Calculated properties

Formula & Symmetry & Theory & Result \\
\hline
CoNiPt$_{2}$ & #123 & PET-OMat-S (machine-learned potential) & conventional cell volume (4 atoms) 53.55 Å³ \\
PbGeTe6 & P4/mmm & r2SCAN & conventional cell volume (8 atoms) 254.8 Å³ \\
MgZn2GaN3 & R3m & r2SCAN & conventional cell volume (hexagonal axes) 245.7 Å³; number of formula units Z 3 \\
HfZr$_{3}$O$_{8}$ & #115 & PBEsol & conventional cell volume 132.3 Å³; number of formula units Z 1; volume per atom 11.02 Å³ \\
Ta$_{2}$Nb$_{2}$TiMoN$_{6}$ & #174 & SevenNet-0 (machine-learned potential) & conventional cell volume 137.5 Å³; number of formula units Z 1 \\
Ta$_{3}$Pd$_{2}$Zn & #99 & r²SCAN+D3(BJ) & conventional cell volume (Z = 1) 94.75 Å³ \\
HfGaAl2 & P4/mmm & revTPSS & conventional cell volume 65.90 Å³; number of atoms in the cell 4 \\
C$_{3}$Si$_{5}$ & #6 & r2SCAN & conventional cell volume 99.77 Å³; number of formula units Z 1 \\
Ti$_{2}$PtCuIn$_{2}$ & #187 & LDA & conventional cell volume 97.20 Å³; number of atoms in the cell 6; volume per atom 16.20 Å³ \\
InV$_{3}$O$_{8}$ & #58 & PBE+U & conventional cell volume 324.5 Å³; number of atoms in the cell 24; volume per atom 13.52 Å³ \\
ZrZnAs$_{2}$ & #59 & r2SCAN & conventional cell volume (8 atoms) 149.2 Å³ \\
CuS & #166 & r2SCAN & conventional cell volume (hexagonal axes, 60 atoms) 1037 Å³ \\